- K2Au2PuTe4 (C2/m): r2SCAN+rVV10 magnetic moment 0.00 μB per atom
- ScTa4Mn5 (P4/mmm): r2SCAN absorption of a small sphere in water (400 to 700 nm) 9.9 μm²/μm³, absorption of a small sphere in water (700 to 1350 nm) 4.2 μm²/μm³
- ZnTe (F-43m), +1.2% uniaxial strain along [110]: LDA+SOC calculated band gap 0.71 eV; vs experiment: unstrained ZnTe (F-43m): band gap 2.26 eV (bulk)
- cubic yttrium oxide, yttrium-site calcium next to yttrium-site calcium: HSE06 (remark: the host may rearrange around Ca_Y–Ca_Y(+1)) transition level above valence band (+1/0) 0.40 eV, transition level below conduction band (+1/0) 5.26 eV
- antifluorite sodium sulfide: r2SCAN nearest neighbours (Na–S) 2.82 Å
- In3GaAl2Sb6 (Pmm2): LDA calculated smallest direct gap 0.239 eV
- monoclinic Ag<sub>2</sub>CuZnF<sub>6</sub> (P2<sub>1</sub>/c): r2SCAN+U magnetic moment 0.00 μB per atom
- Ba2H3I (P-3m1), at 300 K: r2SCAN median free path (heat carriers) 12 nm, median speed (heat carriers) 1.7 km/s, median lifetime (heat carriers) 7.6 ps
- cubic Fe<sub>2</sub>Rh (Fd-3m): PET-OMat-S (machine-learned potential) (remark: without LO-TO splitting) highest zone-center phonon 370 cm⁻¹
- Li3AuGa2 (I41/amd): r2SCAN interband ε2 (3 eV) 4.5, interband ε2 (5 eV) 7.3
- trigonal FeCoAl (0001) (P3m1), outermost layer Al, subsurface Co and, on the other side, outermost layer Co, subsurface Al: r2SCAN mean surface energy 2.43 J/m², mean tensile surface stress averaged over directions 0.1 N/m
- triclinic C<sub>20</sub>H<sub>12</sub>FeN<sub>8</sub>Pt (P-1): r2SCAN + spin-orbit coupling undoped Seebeck coefficient (900 K) 828 μV/K
- monoclinic Ga<sub>4</sub>SnO<sub>8</sub> (C2/m): r2SCAN highest polar longitudinal frequency 772 cm-1
- trigonal CdHg<sub>4</sub>Zn<sub>3</sub>Te<sub>8</sub> (P3m1): PET-OMat-S (machine-learned potential) volume 34.1 Å³ per atom
- monoclinic HgGa<sub>2</sub>Br<sub>8</sub> (C2/m): HSE06 calculated band gap 3.22 eV
- cubic copper (Cu) (Fm-3m): r2SCAN bulk modulus 163 GPa; vs experiment: bulk modulus 137.8 GPa